Calculated properties

TiRh (space group P4/mmm) | DFT (PBE) | volume of the unit cell: 29.99 Å³ | number of formula units Z: 1
germanium diselenide (GeSe2) (space group P-3m1) | r2SCAN+rVV10 | volume of the unit cell: 69.00 Å³ | number of atoms in the cell: 3
La2ScGaO6 (space group Fm-3m) | LAK | volume of the unit cell (40 atoms): 513.2 Å³
SrScSn (space group P4/nmm) | vdW-DF-cx | volume of the unit cell: 184.0 Å³ | number of formula units Z: 2 | volume per atom: 30.67 Å³
fluorite-type copper dialuminide | r2SCAN meta-GGA | volume of the unit cell (12 atoms): 188.5 Å³ | volume per atom: 15.71 Å³
In3Au (space group Fm-3m) | WC | volume of the unit cell (Z = 4): 367.9 Å³
Mg4Zr3 (space group I4/mmm) | r2SCAN+rVV10 | volume of the unit cell: 313.3 Å³ | number of atoms in the cell: 14
Pt3Sb2 (space group Ibam) | r2SCAN meta-GGA | volume of the unit cell: 386.2 Å³ | number of atoms in the cell: 20 | volume per atom: 19.31 Å³
SnSi3 (space group P3m1) | DFT (PBEsol) | volume of the unit cell: 93.04 Å³ | number of atoms in the cell: 4
BaHgO2 (space group R-3m) | DFT (PBEsol) | volume of the unit cell (hexagonal axes, Z = 3): 282.4 Å³
NiAlF6 (space group R-3) | r2SCAN+U | volume of the unit cell (hexagonal axes): 261.8 Å³ | number of atoms in the cell: 24
ZrS2 (space group R-3m) | r2SCAN+rVV10 | volume of the unit cell (hexagonal axes): 416.2 Å³ | number of atoms in the cell: 18
RbNdTa2O6 (space group P4mm) | r2SCAN meta-GGA | volume of the unit cell: 1172 Å³ | number of atoms in the cell: 70 | volume per atom: 16.74 Å³
yttrium hexaboride (YB6) (space group Pm-3m) | SCAN | volume of the unit cell (7 atoms): 67.96 Å³ | volume per atom: 9.709 Å³
chantalite (CaAl2SiO4(OH)4) | r2SCAN meta-GGA | volume of the unit cell (Z = 4): 566.4 Å³
Li2ZrTeO6 (space group R3) | HSE06 hybrid DFT | volume of the unit cell (hexagonal axes, Z = 3): 319.5 Å³
In2IrO5 (space group P-1) | r2SCAN meta-GGA | volume of the unit cell: 200.5 Å³ | number of atoms in the cell: 16 | volume per atom: 12.53 Å³
NaTe (space group R3m) | r2SCAN meta-GGA | volume of the unit cell (hexagonal axes): 387.0 Å³ | number of atoms in the cell: 12 | volume per atom: 32.25 Å³
ScNi (space group Pm-3m) | PET-OMAD-S (machine-learned potential) | volume of the unit cell: 30.40 Å³ | number of atoms in the cell: 2
LaRh2P2 (space group I4/mmm) | r2SCAN meta-GGA | volume of the unit cell: 339.8 Å³ | number of atoms in the cell: 20
elpasolite Cs2NaScBr6 (space group Fm-3m) | r2SCAN+rVV10 | volume of the unit cell: 1322 Å³ | number of atoms in the cell: 40 | volume per atom: 33.06 Å³
KVMoO6 (space group Pnma) | r2SCAN meta-GGA | volume of the unit cell (36 atoms): 513.7 Å³
Cd4TeSe3 (space group Pmm2) | r2SCAN+rVV10 | volume of the unit cell: 238.7 Å³ | number of atoms in the cell: 8
Bi4Sb4Se3S3Te6 (space group Pm) | PBE+D3(BJ) | volume of the unit cell: 580.8 Å³ | number of formula units Z: 1 | volume per atom: 29.04 Å³
IrNiSi2 (space group Pmm2) | vdW-DF2 | volume of the unit cell: 55.75 Å³ | number of atoms in the cell: 4
cubic perovskite potassium calcium fluoride | r2SCAN meta-GGA | volume of the unit cell: 86.10 Å³ | number of formula units Z: 1
sodium tetrafluoroaluminate (NaAlF4) (space group C2) | r2SCAN meta-GGA | volume of the unit cell (36 atoms): 479.5 Å³
Pb7C3 (space group Imm2) | DFT (PBEsol) | volume of the unit cell: 510.0 Å³ | number of formula units Z: 2 | volume per atom: 25.50 Å³
SrCaAu2Al2 (space group P-3m1) | DFT (PBEsol) | volume of the unit cell: 138.1 Å³ | number of atoms in the cell: 6 | volume per atom: 23.02 Å³
fcc titanium | r2SCAN meta-GGA | volume of the unit cell: 69.31 Å³ | number of atoms in the cell: 4
SnCd3SSe3 (space group R3m) | SevenNet-l3i5 (machine-learned potential) | volume of the unit cell (hexagonal axes, 24 atoms): 575.1 Å³
CsKPt2O4 (space group Amm2) | MACE-MPA-0 (machine-learned potential) (remark: doubtful: it relaxed to a cell whose proportions differ from the given one's by over 8%) | volume of the unit cell: 356.8 Å³ | number of formula units Z: 2